Compound & Space group & Functional & Valence-band separation E$_{v1}$ − E$_{v2}$ [eV] \\
\hline
strontium calcium magnesium oxide SrCaMg$_{30}$O$_{32}$ & P4/mmm & DFT (r2SCAN) & 0.00 \\